DFT results

[derived from evGW0 from r2SCAN and from G0W0 from r2SCAN] orthorhombic Hf₂N₂O (No. 71): quasiparticle gap opening in evGW₀ relative to one-shot G₀W₀ = 0.09 eV